We ran r²SCAN+rVV10 on Os1 Se1 Te1 (P213, #198) and found that its unit cell volume is 237.8 Å³ and its number of formula units Z is 4.
When Br1 P1 Sn1 (P3m1, #156) is calculated with DFT-LDA, the unit cell volume (Z = 1) is 74.91 Å³.
We ran vdW-DF2 on silicon mononitride (Pnnm, #58) and found that its unit cell volume (Z = 4) is 103.7 Å³.
We ran r2SCAN meta-GGA on Ag1 La5 O7 S5 Ti2 (Pnma, #62) and found that its unit cell volume is 1435 Å³ and its number of atoms in the cell is 80.
We ran DFT-LDA on Mg4ZnCd3Hg4 (P-43m) and found that its unit cell volume is 266.5 Å³ and its number of formula units Z is 1.
When zinc metastannate (R32, #155) is calculated with r2SCAN meta-GGA, the unit cell volume (hexagonal axes, 30 atoms) is 343.0 Å³.
When Al2 Ir4 Sb3 Ta3 (P-42m, #111) is calculated with r²SCAN+rVV10, the unit cell volume (12 atoms) is 229.6 Å³.
We ran r2SCAN meta-GGA on SrEuCmNbO6 (P-1) and found that its unit cell volume is 289.8 Å³ and its number of atoms in the cell is 20.